First-principles data

Task: estimate the r2SCAN result for K4Pa3UO12 (potassium protactinium uranium oxide) [Im-3m].
Answer: total magnetic moment per atom 0.05 Bohr magnetons per atom

Task: estimate the r2SCAN result for Ti2Bi intermetallic [Cmcm].
Answer: total magnetic moment per atom 0.00 Bohr magnetons per atom